tetragonal Cs2PdI2Cl4 [I4/mmm]
functional: r²SCAN
Frohlich coupling (hole): 4.4
Frohlich coupling (electron): 2.2

M'-YTaO4 [P2/c]
functional: r²SCAN
Frohlich coupling (hole): 3.6
Frohlich coupling (electron): 3.2

Al$_{4}$B$_{6}$O$_{15}$ [R3]
functional: r²SCAN
Frohlich coupling (hole): 5.4
Frohlich coupling (electron): 1.8

ordered Cd$_{0.125}$Zn$_{0.875}$Se [F$\bar{4}$3m]
functional: r²SCAN
Frohlich coupling (hole): 0.93
Frohlich coupling (electron): 0.39